HfFeIr4Zn2 in P4/mmm by r²SCAN -> absorptive part ε2 of the interband dielectric function averaged from 800 to 2500 nm 22
trigonal RhPt₂Sn₂ in P3̄m1, on the lattice of RhPt2Ga2 by PBEsol -> lowest zone-center optical phonon frequency (negative if imaginary) 90.84 cm^-1
Ba2(BO3)Br in P-3m1, Be on B's site by r2SCAN with HSE06 band edges (remark: further charges may be stable) -> ZPL position for electron capture by a center of charge 0 3.53 eV, lattice reorganization energy λ (e⁻ capture, initial q = 0) 1.20 eV, average phonon energy ⟨ħω⟩ for electron trapping at a defect of charge 0 63 meV, lower bound on the electron–phonon coupling strength (Huang–Rhys S) for electron capture at defect charge 0 19.1, classical barrier for electron capture by multiphonon emission at a center of charge 0 1.14 eV, peak photon energy emitted if electron capture by the 0 charge state is radiative 2.33 eV
tetragonal SrO₂(001)/monoclinic TaON(100) heterointerface by r2SCAN+rVV10 with HSE06 band edges -> valence band offset Ev(SrO₂) − Ev(TaON) -1.60 eV, conduction band offset Ec(SrO₂) − Ec(TaON) 0.0283 eV
monoclinic HgZn₂Sb₃ in P2₁/c by r²SCAN -> atomic volume 27.3 A^3/atom
HfTiCSb in P63mc by r²SCAN -> magnitude of the Ti quadrupole coupling constant 6.32 MHz, highest NQR transition frequency for Ti 1.35 MHz, electric field gradient (EFG) Vzz at carbon nuclei 0.14 ×10²¹ V/m², asymmetry parameter of the electric field gradient at C 0.00, electric field gradient (EFG) Vzz at antimony nuclei -21.0 ×10²¹ V/m², asymmetry parameter of the electric field gradient at Sb 0.00
orthorhombic HfMoSi₄C₆ in Pmm2 by HSE12s -> atomic volume 11.5 A^3/atom
Fm-3m NaCl(110) on P-421m AgYTe2(100) by r2SCAN+rVV10 with HSE06 band edges -> valence band offset Ev(NaCl) − Ev(AgYTe₂) -3.32 eV, conduction band offset Ec(NaCl) − Ec(AgYTe₂) 1.93 eV
trigonal Ba₂Mo₂F₁₁ in P3₂ by r2SCAN+U -> atomic volume 16.4 A^3/atom
Ba2MoO4 in I4/mmm by r²SCAN -> atomic volume 15.7 A^3/atom
hexagonal RbY₂InS₄ in P6̄m2, +2% biaxial strain in the (11-20) plane, other dimensions held by PBEsol -> lowest zone-center optical phonon frequency (negative if imaginary) 35.61 cm^-1, mean clamped-ion dielectric constant 6.341, polarization-averaged long-wavelength refractive index 2.518
rhombohedral Sr₃Pd₇Ag₂ in R3̄m by r²SCAN -> color coordinate L* 80, a* value -1, yellowness (b*) 7, C*ab 7
film of hexagonal GaN(112̄0) on trigonal SrSb₂O₆(101̄2) by r2SCAN+rVV10 -> work of separation 1.52 J/m2, shortest interfacial contact distance 1.97 Å, interface dipole Δ 0.599 eV
orthorhombic SiTeS in I2₁2₁2₁ by PET-MAD-S 1.6 (machine-learned potential) -> GH 16.39 GPa, polycrystalline Young's modulus (Hill) 40.06 GPa, Γ-point frequency of the computational cell's topmost phonon branch 490.8 cm^-1, E_mix (ref. SiS₂ and SiTe₂, both I4̄2d) 38.17 meV per atom, isotropic Poisson ratio (VRH) 0.223, vL (polycrystal) 3.536 km/s
WZ InP, In vacancy by r2SCAN+rVV10 with HSE06 band edges -> zero-phonon transition energy for hole capture by the q = -3 defect 0.78 eV
NiSi2P3 in Cm, Imm2 order by PBEsol+DMFT -> maximum long-time d-shell magnetic moment in the paramagnetic phase 0.083 μB, instantaneous d-shell moment (maximum over sites) 0.983 μB, quasiparticle mass renormalization 1.256
Pb4HgTeSe4 in I4/m by GFN1-xTB (tight binding) -> atomic volume 26.1 A^3/atom
FeAlBr6 in Cm by HSE06 -> calculated direct band gap 2.80 eV
CsInSnI4 in I4mm by r2SCAN+rVV10 -> energy above the hull (EAH) 99 meV per atom, cohesive energy Ec 2.63 eV per atom, density 4.31 g/cm³, heat of formation with spin-orbit effects included -0.797 eV per atom
cubic RhNiP in F4̄3m by HSE06 -> calculated VBM–CBM gap 0.00 eV
tetragonal YSe₂ in P4/nmm by r²SCAN -> Y 4d orbital occupancy per atom 1.8, Se 4p orbital occupancy per atom 4.5, occupied Se 4p band center relative to the Fermi level -3.47 eV
amorphous Ta58Bi34Ti8 oxide by r2SCAN+rVV10 (remark: a learned potential made the glass; this method failed its lab check; its conductivities tend to be low) -> AF thermal conductivity at 100 K 0.303 W/(m K), AF thermal conductivity at 150 K 0.410 W/(m K), AF thermal conductivity at 200 K 0.490 W/(m K), AF thermal conductivity at 250 K 0.549 W/(m K), AF thermal conductivity at 400 K 0.648 W/(m K), AF thermal conductivity at 500 K 0.680 W/(m K)
spinel Hf₃N₄, at 300 K by r²SCAN -> κL 12 W/(m K), monoisotopic lattice thermal conductivity 12 W/(m K), lattice thermal conductivity at a grain size of 100 nm 6.4 W/(m K), phonon thermal diffusivity Dph 5.1 mm²/s, CV per unit volume 2.39 MJ/(m³ K), heat-capacity-weighted anharmonic linewidth (% of frequency) 1.8
La4S2TeSeH4 in C2/m by PBEsol (remark: without LO-TO splitting) -> top zone-centre optical mode 1080 cm^-1